| compound | symmetry | system | theory | surface ionization energy [eV] | experiment |
|---|---|---|---|---|---|
| cubic barium tin oxide(100) | - | terminated by SnO2 over BaO, from the bulk band edges | DFT (r2SCAN) | 6.0 | BaSnO3 (Pm-3m): surface ionisation energy = 7.01 eV |
| F3Ge(100) | Fm-3m | terminated by F over Ge2F4, from the bulk band edges | DFT (r2SCAN) | 8.6 | - |
| RbAuSe | Cmcm | (010) surface, ending in Se over Rb, from the bulk band edges | hybrid DFT (HSE06) | 4.8 | - |
| Ag3F7Pd(110) | Cm | terminated by F over Ag, F and F, from the bulk band edges | DFT (r2SCAN) | 6.7 | - |
| tungsten(VI) oxide(001) | P2_1/c | - | r2SCAN+U | 8.1 | - |
| Cr2MnSe4(20-1) | C2/m | terminated by Se over Cr, from the bulk band edges | hybrid DFT (HSE06) | 5.7 | - |
| AgAsS | Pnma | (010) surface, ending in half a plane of AgAsS over AgAsS, from the bulk band edges | hybrid DFT (HSE06) | 4.8 | - |
| Cs2MnSnTe4(001) | Fddd | 6.3 Å film | DFT-PBEsol | 4.1 | - |